formula; symmetry; system; theory; result
Sr₄SiGeO₈; F222; applied [100]–[001] shear of +2.25%; B3LYP; lowest ω_opt(Γ) (< 0 if imaginary) 74.44 cm-1
VGa₂Fe₂O₈; P2₁/m; -; r²SCAN+U; "mass density 4.88 g/cm^3; energy relative to the most stable decomposition products 28 meV atom⁻¹"